Computed values

La2Pd4Ge3As (P4mm) by DFT-r2SCAN => mean ε2 over 800–2500 nm (interband only, no Drude term) 21